First-principles data

With r2SCAN, we obtain for Ba2PtSi3 (Fmmm) a permittivity at 633 nm (ε1) of 1.9 and a permittivity at 633 nm (ε2) of 6.5. Calculations on Co2Al (Cmmm) with r2SCAN yield a permittivity at 633 nm (ε1) of -6.6 and a permittivity at 633 nm (ε2) of 15. Calculations on Ca3Ag2Al9 (Immm) with r2SCAN yield a permittivity at 633 nm (ε1) of -6.1 and a permittivity at 633 nm (ε2) of 28. Calculations on LaNi2Ir (R-3m) with r2SCAN yield a permittivity at 633 nm (ε1) of -3.1 and a permittivity at 633 nm (ε2) of 23.